First-principles data

crystal & space group & theory & exciton binding energy (lowest direct state) [eV] & lowest optically allowed excitonic transition energy [eV] & n(589 nm) with excitonic effects \\
\hline
CsMgTlF4 & I4mm & G0W0+BSE & 0.949 & 5.768 & 1.746 \\